Calculated properties

Cs2UBr6 (space group Fm-3m) by r2SCAN+U -> entropy of lattice vibrations at 50 K 147.6 J/(mol K), entropy of lattice vibrations at 100 K 270.0 J/(mol K), entropy of lattice vibrations at 200 K 414.0 J/(mol K), entropy of lattice vibrations at 298 K 501.3 J/(mol K), entropy of lattice vibrations at 600 K 657.0 J/(mol K), entropy of lattice vibrations at 1000 K 771.3 J/(mol K)
PtNi2Si (space group I4/mcm) by PBEsol+DMFT -> Sommerfeld constant 3.300 mJ/(mol K²)
La4PtPTe2 (space group P2/m) by r2SCAN+rVV10 -> hull distance 56 meV/atom, cohesive energy Ec 5.62 eV atom⁻¹, total DOS at the Fermi energy 0.75 per eV per atom, band value of the electronic specific heat coefficient 14.24 mJ/(mol K²), ρ_calc 7.00 g/cc, DFT+SOC formation energy -1.665 eV atom⁻¹
PtNi6Zn2 (space group C2/m), (100) slab, 3.8 Å film by PBEsol+DMFT -> Sommerfeld constant 279.63 mJ/(mol K²)
ErNiGeSi2 (space group Cmmm) by r2SCAN+DMFT at 600 K with a fixed double counting (remark: 4f levels left out) -> smaller of the magnetic-ion shares of the valence and conduction band edge states in DMFT, taken as 0 when no gap exists or a wide band sets it 0.00 %, electronic heat capacity coefficient by DMFT 2.75 mJ/(mol K²)
Sc6SiTe3S2 (space group C2/m) by r²SCAN -> hull distance 22 meV/atom, cohesive energy Ec 4.99 eV atom⁻¹, total DOS at the Fermi energy 0.47 per eV per atom, band value of the electronic specific heat coefficient 13.2 mJ/(mol K²), ρ_calc 4.70 g/cc, DFT+SOC formation energy -1.518 eV atom⁻¹
La3In2Ga3O12 (space group Ia-3d) by r²SCAN -> entropy of lattice vibrations at 50 K 26 J/(mol K), entropy of lattice vibrations at 100 K 104 J/(mol K), entropy of lattice vibrations at 200 K 274 J/(mol K), entropy of lattice vibrations at 298 K 418 J/(mol K), entropy of lattice vibrations at 600 K 724 J/(mol K), entropy of lattice vibrations at 1000 K 970 J/(mol K)
Y4W2Si3C3 (space group C2/c) by r²SCAN -> hull distance 66 meV/atom, cohesive energy Ec 6.32 eV atom⁻¹, total DOS at the Fermi energy 0.37 per eV per atom, band value of the electronic specific heat coefficient 10.4 mJ/(mol K²), ρ_calc 6.99 g/cc, DFT+SOC formation energy -0.535 eV atom⁻¹
Gd3ONSe2 (space group C2/m) by r²SCAN -> entropy of lattice vibrations at 50 K 25.2 J/(mol K), entropy of lattice vibrations at 100 K 77.0 J/(mol K), entropy of lattice vibrations at 200 K 161.0 J/(mol K), entropy of lattice vibrations at 298 K 219.8 J/(mol K), entropy of lattice vibrations at 600 K 334.6 J/(mol K), entropy of lattice vibrations at 1000 K 422.1 J/(mol K)
Sr6Mg23Cd (space group Fm-3m) by r2SCAN, harmonic, at constant volume -> harmonic heat capacity CV at 298 K (r2SCAN) 714 J/(mol K)
LaMg2GaN (space group Cmcm) by r²SCAN -> hull distance 84 meV/atom, cohesive energy Ec 3.71 eV atom⁻¹, total DOS at the Fermi energy 0.19 per eV per atom, band value of the electronic specific heat coefficient 2.20 mJ/(mol K²), ρ_calc 4.73 g/cc
AuGaCr4S8 (space group F-43m) by r²SCAN -> molar heat capacity at constant volume at 50 K 56 J/(mol K), molar heat capacity at constant volume at 100 K 151 J/(mol K), molar heat capacity at constant volume at 200 K 266 J/(mol K), molar heat capacity at constant volume at 298 K 307 J/(mol K), molar heat capacity at constant volume at 600 K 337 J/(mol K), molar heat capacity at constant volume at 1000 K 344 J/(mol K)
YPt2Cu (space group P4/mmm) by r²SCAN -> hull distance 63 meV/atom, cohesive energy Ec 5.69 eV atom⁻¹, total DOS at the Fermi energy 0.16 per eV per atom, band value of the electronic specific heat coefficient 1.52 mJ/(mol K²), ρ_calc 13.5 g/cc, DFT+SOC formation energy -0.815 eV atom⁻¹
Mn4AlSnC2 (space group P-6m2) by PBEsol+DMFT (remark: not the ground state) -> Sommerfeld constant 96.08 mJ/(mol K²)
LaRu2Si (space group Cmcm) by r²SCAN -> hull distance 16 meV/atom, cohesive energy Ec 5.93 eV atom⁻¹, total DOS at the Fermi energy 0.56 per eV per atom, band value of the electronic specific heat coefficient 5.28 mJ/(mol K²), ρ_calc 8.06 g/cc
MoNiCu (space group P-6m2) by PBEsol+DMFT -> Sommerfeld constant 3.426 mJ/(mol K²)